First-principles data

Calculations on Cd5(BO3)3I (Cm) with r2SCAN meta-GGA yield a density of 5.84 g/cm³, an energy above competing phases of 65 meV/atom and a cohesive energy of 4.58 eV/atom.

Calculations on Ca2FeO4 (Cmce) with r2SCAN meta-GGA yield a density of 4.04 g/cm³, an energy above competing phases of -6 meV/atom, a cohesive energy of 5.44 eV/atom and a states at Fermi level of 0.12 per eV per atom.

Calculations on Tl6VI8 (I4/mmm) with r2SCAN+U+rVV10 yield a density of 6.56 g/cm³ and an energy above competing phases of 112 meV/atom.

With r2SCAN+U, we obtain for RbMo2F7 (I4/mmm) a density of 4.91 g/cm³ and an energy above competing phases of 108 meV/atom.